Task: estimate the r²SCAN+rVV10 result for AcSbS3 [No. 11].
Answer: nearest neighbours (Sb–S) 2.41 Å and nearest neighbours (Ac–S) 3.07 Å